formula & space group & method & result \\
\hline
GeSiO4 & P63mc & DFT-PBE & unit cell volume (12 atoms) 230.4 Å³ \\
Pd$_{2}$PtHf & P4/mmm & MACE-MPA-0 (machine-learned potential) & unit-cell volume (4 atoms) 64.81 Å³ \\
GaHo$_{2}$Si & P2$_{1}$/m & DFT (r2SCAN) & unit cell volume (8 atoms) 177.5 Å³; volume per atom 22.19 Å³ \\
RuSn$_{2}$HfBa$_{4}$O$_{12}$ & R$\bar{3}$m & DFT-PBEsol & unit cell volume (hexagonal axes, 60 atoms) 878.9 Å³ \\
Zn$_{3}$Au$_{2}$La & P6/mmm & DFT (r2SCAN) & unit cell volume 115.0 Å³; number of atoms in the cell 6 \\
Ga$_{3}$In$_{2}$As$_{4}$Sb & R3m & hybrid DFT (HSE06) & cell volume V (hexagonal axes) 791.1 Å³; number of formula units Z 3; volume per atom 26.37 Å³ \\
gamma-TeO2 & P212121 & DFT (r2SCAN) & volume of the conventional unit cell (Z = 4) 190.2 Å³ \\
YbPSO$_{7}$ & P1 & DFT (r2SCAN) & cell volume 156.3 Å³; number of atoms in the cell 10 \\
NiRhY & Imma & DFT-PBEsol & volume of the conventional unit cell (12 atoms) 191.4 Å³; volume per atom 15.95 Å³ \\
Ga$_{2}$ZnP$_{2}$S & Pmn2$_{1}$ & DFT (r2SCAN) & volume of the conventional unit cell (Z = 2) 240.7 Å³ \\
NbTaTi & I4mm & r2SCAN-L & unit cell volume 106.8 Å³; number of formula units Z 2; volume per atom 17.80 Å³ \\
Hg2AsI & P3m1 & DFT-PBEsol & cell volume V (Z = 1) 115.7 Å³; volume per atom 28.92 Å³ \\
AlSBr & P2$_{1}$/m & rev-vdW-DF2 & volume of the unit cell (6 atoms) 158.1 Å³; volume per atom 26.34 Å³ \\
Al$_{3}$NAs$_{2}$ & P$\bar{3}$m1 & DFT (r2SCAN) & unit-cell volume 87.43 Å³; number of atoms in the cell 6 \\
Cu$_{5}$Ru$_{3}$Ti$_{8}$ & P4mm & DFT-PBEsol & unit cell volume (Z = 1) 224.7 Å³ \\
ScLiBa$_{2}$O$_{4}$ & P4/mmm & SevenNet-0 (machine-learned potential) & cell volume V (Z = 1) 142.0 Å³ \\